AlTeBr (Pbca) by a calculation of effective masses (r2SCAN on HSE06+D3's structure, without spin-orbit coupling) -> magnitude of the exchange splitting of the conduction band edge 0.00 eV, interband spacing to the next-higher band at the electron band edge 0.17 eV, minimum VB1–VB2 splitting over states near the VBM 0.00 eV, minimum eigenvalue of the hole effective-mass tensor 1.38 m_0, largest principal effective mass of holes 4.06 m_0, abs(Ev↑ − Ev↓) 0.00 eV
In₂Sr₃O₆ (I4/mmm) by a calculation of effective masses (r2SCAN on HSE06's structure, without spin-orbit coupling) -> magnitude of the exchange splitting of the conduction band edge 0.00 eV, interband spacing to the next-higher band at the electron band edge 2.06 eV, minimum VB1–VB2 splitting over states near the VBM 0.05 eV, minimum eigenvalue of the hole effective-mass tensor 0.63 m_0, abs(Ev↑ − Ev↓) 0.00 eV, vertical energy spacing from the valence band edge to the next band below 0.05 eV